r2SCAN predicts that Y2TaIr4Ge3 (space group P-4m2) has a mean atoms-in-molecules (AIM) basin volume for Y of 15.0 Å3, a mean atoms-in-molecules (AIM) basin volume for Ta of 14.8 Å3, a mean atoms-in-molecules (AIM) basin volume for Ir of 22.9 Å3 and a mean atoms-in-molecules (AIM) basin volume for Ge of 15.0 Å3.